Simulation summary

| crystal | symmetry | functional | result |
|---|---|---|---|
| Zr5VSb2 | I4/mcm | DFT-r2SCAN | resistivity × MFP, worst axis 34.1 ×10⁻¹⁶ Ω m² |
| Ca4Pt2Au | R-3m | DFT-r2SCAN | resistivity × MFP, worst axis 26.8 ×10⁻¹⁶ Ω m² |
| La3Cu2Sn2 | Immm | DFT-r2SCAN | resistivity × MFP, worst axis 74.4 ×10⁻¹⁶ Ω m²; current spin polarisation P 48 % |
| Ca6LaZn2 | C2/m | DFT-r2SCAN | resistivity × MFP, worst axis 42.1 ×10⁻¹⁶ Ω m² |
| Rh3Ir2Pd | P4/mmm | DFT-r2SCAN | resistivity × MFP, worst axis 6.72 ×10⁻¹⁶ Ω m² |
| BaCd2Ge2 | I4/mmm | DFT-r2SCAN | resistivity × MFP, worst axis 44.5 ×10⁻¹⁶ Ω m² |
| La4AuAl | P21/m | DFT-r2SCAN | resistivity × MFP, worst axis 25.6 ×10⁻¹⁶ Ω m² |
| LaAuGe | P63mc | DFT-r2SCAN | resistivity × MFP, worst axis 182 ×10⁻¹⁶ Ω m² |
| ordered Ba0.625Ca0.375 | P4/mmm | DFT-r2SCAN | resistivity × MFP, worst axis 66.0 ×10⁻¹⁶ Ω m²; current spin polarisation P 19 % |
| HfCoSi | P4/nmm | DFT-r2SCAN | resistivity × MFP, worst axis 17.4 ×10⁻¹⁶ Ω m² |
| Au2Zn2Al | Pmmn | DFT-r2SCAN | resistivity × MFP, worst axis 15.1 ×10⁻¹⁶ Ω m² |
| Sr2Ga2Ge | C2/m | DFT-r2SCAN | resistivity × MFP, worst axis 170 ×10⁻¹⁶ Ω m² |
| Nb2Fe3Ge | R-3m | DFT-r2SCAN | resistivity × MFP, worst axis 15.9 ×10⁻¹⁶ Ω m² |
| La7BiSb2N2 | I4/mmm | r2SCAN+rVV10 | resistivity × MFP, worst axis 76.3 ×10⁻¹⁶ Ω m² |
| SrPtAl11 | C2/m | DFT-r2SCAN | resistivity × MFP, worst axis 17.2 ×10⁻¹⁶ Ω m² |
| YNi3Cu9 | C2/m | DFT-r2SCAN | resistivity × MFP, worst axis 13.6 ×10⁻¹⁶ Ω m² |
| Sc9HfIn2 | P4/mmm | DFT-r2SCAN | resistivity × MFP, worst axis 52.9 ×10⁻¹⁶ Ω m²; current spin polarisation P -5 % |
| NiCr3S6 | R-3 | DFT-r2SCAN | resistivity × MFP, worst axis 35.8 ×10⁻¹⁶ Ω m²; current spin polarisation P 7 % |
| MgGa3 | I4/mmm | DFT-r2SCAN | resistivity × MFP, worst axis 7.79 ×10⁻¹⁶ Ω m² |
| PtAl3 | Cmcm | DFT-r2SCAN | resistivity × MFP, worst axis 19.7 ×10⁻¹⁶ Ω m² |
| Ag12In3Sn | P4/mmm | DFT-r2SCAN | resistivity × MFP, worst axis 11.9 ×10⁻¹⁶ Ω m² |
| Hf2Sb3Te | Cm | r2SCAN+rVV10 | resistivity × MFP, worst axis 36.9 ×10⁻¹⁶ Ω m² |
| La2SnBi6 | C2/m | r2SCAN+rVV10 | resistivity × MFP, worst axis 30.2 ×10⁻¹⁶ Ω m² |
| CoCuZnGa | P4mm | DFT-r2SCAN | resistivity × MFP, worst axis 14.3 ×10⁻¹⁶ Ω m² |
| ZrNiAuAl | P63mc | DFT-r2SCAN | resistivity × MFP, worst axis 30.5 ×10⁻¹⁶ Ω m²; current spin polarisation P 26 % |
| LaNi3Zn2 | P6/mmm | DFT-r2SCAN | resistivity × MFP, worst axis 19.4 ×10⁻¹⁶ Ω m² |
| Co4NiPt | Pmmm | DFT-r2SCAN | resistivity × MFP, worst axis 9.17 ×10⁻¹⁶ Ω m²; current spin polarisation P 49 % |
| CaY4 | I4/m | DFT-r2SCAN | resistivity × MFP, worst axis 73.1 ×10⁻¹⁶ Ω m² |
| Na2AgPbF6 | R3 | DFT-r2SCAN | resistivity × MFP, worst axis 44.0 ×10⁻¹⁶ Ω m² |
| La6Ag5In | Cmmm | DFT-r2SCAN | resistivity × MFP, worst axis 20.4 ×10⁻¹⁶ Ω m² |
| La2PtTe | R3m | r2SCAN+rVV10 | resistivity × MFP, worst axis 171 ×10⁻¹⁶ Ω m² |
| Mg4AuSn2 | Cmmm | DFT-r2SCAN | resistivity × MFP, worst axis 17.0 ×10⁻¹⁶ Ω m² |